Calculated properties

Crystal, Symmetry, Case, Theory, Remark, Result
Ni2TiS3, "P21/m, #11", -, r2SCAN+rVV10, -, shortest Ni–S distance 2.19 angstrom; shortest Ti–S distance 2.31 angstrom
2H-tungsten disulphide, -, zinc substitutional on tungsten, HSE06, further charges may be stable, acceptor ionization energy (0/-) 0.29 eV; charge-state transition level (0/-) under the CBM 1.30 eV; charge-state transition level (-/2-) referenced to the VBM 1.14 eV; charge-state transition level (-/2-) under the CBM 0.45 eV
52.7Ta2O5–47.3ZrO2 glass (mol%), -, -, r2SCAN+rVV10, a learned potential made the glass; this method failed its lab check; its conductivities tend to be low, κ_AF(100 K) 0.383 W m⁻¹ K⁻¹; κ_AF(150 K) 0.521 W m⁻¹ K⁻¹; κ_AF(200 K) 0.623 W m⁻¹ K⁻¹; κ_AF(250 K) 0.697 W m⁻¹ K⁻¹; κ_AF(400 K) 0.822 W m⁻¹ K⁻¹; κ_AF(500 K) 0.864 W m⁻¹ K⁻¹
GaRuNbO6, "P-1, #2", -, r2SCAN, -, largest site-resolved magnetic moment 1.04 Bohr magnetons; magnetization 0.00 T
C20H14F2N2, "P21/c, #14", -, r2SCAN+rVV10, -, nitrogen electric field gradient (V_zz) -9.43 ×10²¹ V/m²; N-site field-gradient asymmetry parameter 0.21; absolute value of the nuclear quadrupole coupling constant of nitrogen 4.66 MHz; highest ν_NQR(N) 3.74 MHz; fluorine electric field gradient (V_zz) 27.1 ×10²¹ V/m²; F-site field-gradient asymmetry parameter 0.18
LaZnAl, "Imma, #74", -, r2SCAN, -, reflectivity (450 nm) 65 %; reflectivity (550 nm) 66 %; reflectivity (633 nm) 62 %; reflectivity (650 nm) 62 %
C18H32CuN2O8P2, "P-1, #2", -, HSE06, -, largest unsigned sphere-projected magnetic moment among copper sites 0.77 Bohr magnetons
Mn6TaO12, "R-3, #148", -, r2SCAN+U, -, tantalum electric field gradient (V_zz) 7.06 ×10²¹ V/m²; Ta-site field-gradient asymmetry parameter 0.00; absolute value of the nuclear quadrupole coupling constant of tantalum 541 MHz; highest ν_NQR(Ta) 116 MHz
aluminum thiophosphate, "P-42c, #112", silicon substitutional on aluminum, r2SCAN+rVV10 with HSE06 band edges, -, N_unpaired (q = +1) 0.00; N_unpaired (q = 0) 1; N_unpaired (q = -1) 0.00
FrFeI3, "C2/c, #15", -, r2SCAN+U+rVV10, -, electron effective mass 4.80 mₑ
SrLa7Mn8O24, "Pm-3m, #221", -, r2SCAN+U, -, magnetization M 0.78 μB/atom
TiTa2W, "Fm-3m, #225", -, r2SCAN, -, unscreened Drude plasma energy 5.77 eV; lowest volume plasmon energy E_p 14.51 eV; plasmonic figure of merit −ε′/ε″ at 633 nm 0.10; fraction of incident sunlight absorbed by an opaque specimen 36 %; visible light transmittance of a 10 nm film 34 %; avg. Im ε_inter for λ from 800 to 2500 nm 36